NbW3S7Te in P3m1 was studied in GFN1-xTB (tight binding), where its unit-cell volume equals 205.1 Å³ and its number of atoms in the cell equals 12.